Simulation summary

Cr2Fe (Fmmm) / r2SCAN / volume of the unit cell: 136.2 Å³ / number of formula units Z: 4 / volume per atom: 11.35 Å³
Sr$_{2}$La$_{4}$Sb$_{3}$N$_{2}$ (I4/mmm) / r²SCAN+rVV10 / volume of the unit cell (Z = 2): 649.9 Å³
LaInSe$_{3}$ (Pnma) / mBEEF / volume of the unit cell: 543.0 Å³ / number of atoms in the cell: 20
Ca$_{2}$BiVO$_{6}$ (Cmc2$_{1}$) / PBE / volume of the unit cell: 610.0 Å³ / number of atoms in the cell: 40
O1-CoO$_{2}$ / r²SCAN+U / volume of the unit cell: 31.44 Å³ / number of atoms in the cell: 3
NbCo$_{2}$Ag (Fm$\bar{3}$m) / LAK / volume of the unit cell (Z = 4): 227.4 Å³ / volume per atom: 14.22 Å³
Cd2Ga3P3Se2 (P21) / r²SCAN+rVV10 / volume of the unit cell: 1848 Å³ / number of atoms in the cell: 80 / volume per atom: 23.10 Å³
B$_{2}$AsS (P$\bar{3}$m1) / r²SCAN+rVV10 / volume of the unit cell (8 atoms): 110.9 Å³
BaCaAl$_{4}$Se$_{4}$Te$_{4}$ (C222) / PBEsol / volume of the unit cell: 828.2 Å³ / number of formula units Z: 2 / volume per atom: 29.58 Å³
cubic PbTiO$_{3}$ / PBE+rVV10L / volume of the unit cell (5 atoms): 61.80 Å³
CsRbPb$_{2}$Bi$_{2}$ (Imm2) / PBEsol / volume of the unit cell: 461.7 Å³ / number of atoms in the cell: 12 / volume per atom: 38.47 Å³
Hf$_{4}$CrN$_{5}$ (I4/m) / PBEsol / volume of the unit cell (Z = 2): 217.7 Å³
Cs2SnCl2I2 (I4/mmm) / PET-OMAD-S (machine-learned potential) / volume of the unit cell: 575.0 Å³ / number of atoms in the cell: 14 / volume per atom: 41.07 Å³
Co$_{2}$NiAl (I4/mmm) / SevenNet-0 (machine-learned potential) / volume of the unit cell: 90.87 Å³ / number of atoms in the cell: 8 / volume per atom: 11.36 Å³
CSi7 (C2/m) / GFN1-xTB (tight binding) / volume of the unit cell: 341.2 Å³ / number of atoms in the cell: 16 / volume per atom: 21.32 Å³
La$_{4}$Au$_{3}$Zn (Pmm2) / r2SCAN / volume of the unit cell (Z = 1): 221.7 Å³ / volume per atom: 27.71 Å³